{"formula": "LaPtZnGe2", "sg": "P4/nmm, No. 129", "xc": "r2SCAN", "La-site V_zz [×10²¹ V/m²]": 7.56, "La-site field-gradient asymmetry parameter": 0.00, "unsigned quadrupole coupling constant (QCC) of La [MHz]": 37.6, "max. NQR freq. (La) [MHz]": 8.07, "Zn-site V_zz [×10²¹ V/m²]": -3.51, "Zn-site field-gradient asymmetry parameter": 0.00}
{"formula": "Ca5SbP2", "sg": "Fmmm, No. 69", "xc": "MVS", "mean density of states in a window of roughly ±0.4 eV centred on E_F [states/eV per atom]": 0.272}
{"formula": "Ti2NiRh2", "sg": "Cmc21, No. 36", "xc": "r2SCAN", "worst-axis resistivity scaling figure of merit ρ_0 × λ [×10⁻¹⁶ Ω m²]": 34.2}
{"formula": "8H-ZnS", "case": "-2.4% equibiaxial strain in (10-10)", "xc": "HISS", "lowest zone-centre optic mode frequency (negative when imaginary) [cm-1]": 33.70}
{"formula": "CuAsN2", "sg": "C2, No. 5", "xc": "rev-vdW-DF2", "mean density of states in a window of roughly ±0.4 eV centred on E_F [states/eV per atom]": 0.426}
{"formula": "CdH2SBr2", "sg": "Cmc21, No. 36", "xc": "r2SCAN+rVV10", "mean net atomic charge of Cd from Bader analysis [e]": 1.03, "mean net atomic charge of H from Bader analysis [e]": 0.09, "mean net atomic charge of S from Bader analysis [e]": -0.06, "mean net atomic charge of Br from Bader analysis [e]": -0.57}
{"formula": "LiIn(IO3)4", "sg": "P-1", "case": "holes", "xc": "HSE06 with spin–orbit coupling", "absolute Seebeck coefficient S(T = 600 K) at doping level N = 1e+18 cm⁻³ [μV/K]": 746, "absolute Seebeck coefficient S(T = 600 K) at doping level N = 1e+19 cm⁻³ [μV/K]": 548, "absolute Seebeck coefficient S(T = 600 K) at doping level N = 1e+20 cm⁻³ [μV/K]": 350, "absolute Seebeck coefficient S(T = 600 K) at doping level N = 1e+21 cm⁻³ [μV/K]": 161}
{"formula": "AgGaAl2 (10-17)", "sg": "R-3m, No. 166", "xc": "r2SCAN", "electron work function [eV]": 4.3}
{"formula": "ScIrAu2", "sg": "P4/mmm", "xc": "r2SCAN", "scandium 3d occupation number per atom": 1.9, "occupied Sc 3d band centre relative to E_F [eV]": -3.33, "iridium 5d occupation number per atom": 8.3, "occupied Ir 5d band centre relative to E_F [eV]": -2.46, "gold 5d occupation number per atom": 9.6, "occupied Au 5d band centre relative to E_F [eV]": -5.33}
{"formula": "Y2Pt6P", "sg": "R-3m, No. 166", "xc": "r2SCAN", "closest Pt–P contact distance [Å]": 2.36, "closest Y–Pt contact distance [Å]": 2.92}
{"formula": "Au2SiSe3", "sg": "Cmc21, No. 36", "xc": "HSE06", "remark": "doubtful: it relaxed to a cell whose proportions differ from the given one's by over 8%", "calculated VBM–CBM gap [eV]": 2.6}
{"formula": "AlB2-type TiB2", "case": "under uniaxial strain of -2.25% in the [11-20] direction, other dimensions fixed", "xc": "CHGNet 0.3.0 (machine-learned potential)", "lowest zone-centre optic mode frequency (negative when imaginary) [cm-1]": 228.5}
{"formula": "NaNbTe2", "sg": "P-6m2, No. 187", "xc": "HSE06", "calculated minimum vertical gap between the valence and conduction bands [eV]": 1.18, "calculated band gap including spin-orbit coupling [eV]": 0.55}
{"formula": "Rb2TbGaSi4O12", "sg": "C2/c", "xc": "r2SCAN", "formation energy per atom [eV per atom]": -3.0}
{"formula": "BaCaN4", "sg": "C2", "case": "-3% biaxial strain in the (001) plane, other dimensions held", "xc": "PBEsol", "remark": "without LO-TO splitting", "highest-frequency Γ mode without LO–TO splitting [cm-1]": 1612}
{"formula": "HfZrO4", "sg": "Pc, No. 7", "case": "Ta–Sr defect pair (Ta_Hf–Sr_Hf), ordered alloy", "xc": "r2SCAN", "remark": "the host may rearrange around Sr_Hf–Ta_Hf(+2); the host may rearrange around Sr_Hf–Ta_Hf(+1)", "charge-state transition level (2+/1+) referenced to the VBM [eV]": -0.07}
{"formula": "Ti2Pd/GaAs(001) Schottky contact", "xc": "r2SCAN", "interfacial energy σ [J/m2]": 0.22}
{"formula": "alpha-Zn3V2O8", "xc": "r2SCAN", "electron polaron level depth (E_CBM − ε_pol) [eV]": 1.32, "electron self-trapping energy [eV]": 0.53, "electron self-trapping energy at a metal or metalloid site [eV]": 0.53}
{"formula": "Ti5Ge3N", "sg": "P63/mcm", "case": "C substituting for N, 1 in 4", "xc": "r2SCAN+SOC", "mean density of states in a window of roughly ±0.4 eV centred on E_F [states/eV per atom]": 0.547}
{"formula": "CaMg2Cd3", "sg": "P4/mmm, No. 123", "xc": "optPBE-vdW", "cell volume per atom [Å^3/atom]": 24}
{"formula": "KAuO", "sg": "I4/mmm, No. 139", "xc": "HSE06", "calculated VBM–CBM gap [eV]": 2.8}
{"formula": "Ba2PoF8", "sg": "Imm2, No. 44", "xc": "r2SCAN", "closest Po–F contact distance [Å]": 2.12, "closest Ba–F contact distance [Å]": 2.63}
{"formula": "YIrCu4", "sg": "F-43m, No. 216", "xc": "r2SCAN", "ħω_p [eV]": 3.42, "RMS Fermi velocity [×10⁵ m/s]": 3.01, "ρλ [×10⁻¹⁶ Ω m²]": 14.7}
{"formula": "Sc2(CN2)3", "sg": "R-3c", "case": "interstitial Cu", "xc": "r2SCAN with HSE06 band edges", "zero-phonon line for electron capture in charge state +2 [eV]": 3.59, "reorganization energy for electron capture by the q = +2 defect [eV]": 0.80, "⟨ħω⟩ (e⁻ capture, initial q = +2) [meV]": 71, "classical barrier for electron capture by multiphonon emission at a center of charge +2 [eV]": 2.44, "vertical emission energy for radiative electron capture by the +2 state [eV]": 2.79, "luminescence band width at 300 K for capture of an electron by the defect with charge +2 [eV]": 0.60}